Within r2SCAN, Hf5Si3 (I4/mcm) is found to have an energy above hull of 79 meV/atom, a cohesive energy of 6.47 eV/atom, a states at Fermi level of 0.95 per eV per atom, an unenhanced Sommerfeld coefficient of 17.92 mJ/(mol K²), a density of 11.11 g/cm³ and a formation energy with spin-orbit coupling of -0.748 eV/atom. In experiments on Hf5Si3 (Mn5Si3 type, P63/mcm), the density is 10.83 g/cm³. In experiments on Hf5Si3 (P63/mcm), the formation enthalpy is -559 kJ/mol (298 K).
Ba₂SrGe₂ (C2/c, monoclinic) was studied in r2SCAN, where its energy above hull equals 65 meV/atom, its cohesive energy equals 3.35 eV/atom, its states at Fermi level equals 0.07 per eV per atom, its unenhanced Sommerfeld coefficient equals 0.90 mJ/(mol K²) and its density equals 4.53 g/cm³.